CaCu<sub>2</sub>AlSi in No. 44 / r2SCAN / cell volume (10 atoms) 169.2 Å³
Tl2Cu2UTe4 in C2/m / r2SCAN+rVV10 / cell volume (18 atoms) 523.4 Å³
CuPtSe2 in P2/m / r2SCAN+rVV10 / cell volume 1485 Å³ / number of formula units Z 20 / volume per atom 18.56 Å³
ZnMnTe<sub>2</sub> in No. 8 / MACE-MPA-0 (machine-learned potential) / cell volume (8 atoms) 251.2 Å³
MgLuCu2 in Fm-3m / r2SCAN / cell volume (Z = 4) 274.8 Å³
C<sub>14</sub>H<sub>18</sub>BrNO<sub>4</sub>S in No. 4 / r2SCAN+rVV10 / cell volume 757.4 Å³ / number of atoms in the cell 78
Be<sub>2</sub>SnSiAs<sub>4</sub> in No. 82 / r2SCAN / cell volume 328.8 Å³ / number of formula units Z 2
CaPd<sub>2</sub>Sn in No. 33 / MACE-MPA-0 (machine-learned potential) / cell volume (Z = 4) 346.2 Å³ / volume per atom 21.63 Å³
BiTlF<sub>6</sub> in No. 148 / TPSSh / cell volume (hexagonal axes) 476.6 Å³ / number of formula units Z 3
CaAgTeI in No. 166 / vdW-DF3-opt1 / cell volume (hexagonal axes, 24 atoms) 757.5 Å³
BiSnF<sub>5</sub> in No. 14 / r2SCAN+rVV10 / cell volume 838.9 Å³ / number of formula units Z 8
Ti33N38 in P4/mmm / r2SCAN / cell volume 778.2 Å³ / number of formula units Z 1